Computed values

With r2SCAN, we obtain for Ti4CN3 (space group No. 221) a wavelength of the dip in reflectivity of 490 nm and a dip reflectivity R_dip of 23 %.

Calculations on Sc4NiPdCu2 (space group No. 166) with r2SCAN yield a wavelength of the dip in reflectivity of 430 nm and a dip reflectivity R_dip of 29 %.

Calculations on Ba2Au4GeSb3 (space group P-4m2) with r2SCAN+rVV10 yield a wavelength of the dip in reflectivity of 720 nm and a dip reflectivity R_dip of 44 %.

With r2SCAN, we obtain for YbMnSb2 (space group No. 129) a wavelength of the dip in reflectivity of 530 nm and a dip reflectivity R_dip of 36 %.

Calculations on La2PdPtSb2 (space group No. 156) with r2SCAN+rVV10 yield a wavelength of the dip in reflectivity of 500 nm and a dip reflectivity R_dip of 38 %.

With r2SCAN, we obtain for La3Ir2Ga4 (space group C2/m) a wavelength of the dip in reflectivity of 480 nm and a dip reflectivity R_dip of 44 %.

With r2SCAN, we obtain for HfZrNi2Pd2In2 (space group No. 115) a wavelength of the dip in reflectivity of 720 nm and a dip reflectivity R_dip of 44 %.

Calculations on ScZrIrZn (space group No. 216) with r2SCAN yield a wavelength of the dip in reflectivity of 480 nm and a dip reflectivity R_dip of 35 %.

With r2SCAN+rVV10, we obtain for Cs2LiTlBi2 (space group No. 72) a wavelength of the dip in reflectivity of 560 nm and a dip reflectivity R_dip of 32 %.

Calculations on Ba2SnGeN (space group No. 11) with r2SCAN+rVV10 yield a wavelength of the dip in reflectivity of 410 nm and a dip reflectivity R_dip of 30 %.

Calculations on Er3AlC (space group Pm-3m) with r2SCAN yield a wavelength of the dip in reflectivity of 670 nm and a dip reflectivity R_dip of 41 %.

Calculations on Ba2LaPt4Sn3 (space group No. 115) with r2SCAN yield a wavelength of the dip in reflectivity of 440 nm and a dip reflectivity R_dip of 34 %.

Calculations on Mg6InSn5 (space group No. 71) with r2SCAN yield a wavelength of the dip in reflectivity of 670 nm and a dip reflectivity R_dip of 66 %.

With r2SCAN, we obtain for Sr3Au6Sn2Si (space group P-3m1) a wavelength of the dip in reflectivity of 550 nm and a dip reflectivity R_dip of 46 %.

With r2SCAN, we obtain for Ti4NbN (space group No. 15) a wavelength of the dip in reflectivity of 390 nm and a dip reflectivity R_dip of 50 %.

Calculations on MgHf5Ru6 (space group Immm) with r2SCAN yield a wavelength of the dip in reflectivity of 470 nm and a dip reflectivity R_dip of 44 %.

Calculations on Ca2NiPtZn (space group No. 44) with r2SCAN yield a wavelength of the dip in reflectivity of 450 nm and a dip reflectivity R_dip of 43 %.

With r2SCAN, we obtain for SrMgPdSn2 (space group No. 119) a wavelength of the dip in reflectivity of 670 nm and a dip reflectivity R_dip of 41 %.

With r2SCAN, we obtain for Sr4PtAu (space group No. 123) a wavelength of the dip in reflectivity of 390 nm and a dip reflectivity R_dip of 19 %.

With r2SCAN, we obtain for Sc3Rh2In (space group No. 123) a wavelength of the dip in reflectivity of 390 nm and a dip reflectivity R_dip of 36 %.

With r2SCAN, we obtain for Sc3Co2Al (space group P4/mmm) a wavelength of the dip in reflectivity of 720 nm and a dip reflectivity R_dip of 44 %.

Calculations on Y2Ir7B3 (space group No. 191) with r2SCAN yield a wavelength of the dip in reflectivity of 490 nm and a dip reflectivity R_dip of 50 %.

Calculations on Ba2Ge3 (space group No. 63) with r2SCAN yield a wavelength of the dip in reflectivity of 630 nm and a dip reflectivity R_dip of 35 %.

With r2SCAN, we obtain for Zr6NiSn2 (space group No. 189) a wavelength of the dip in reflectivity of 390 nm and a dip reflectivity R_dip of 43 %.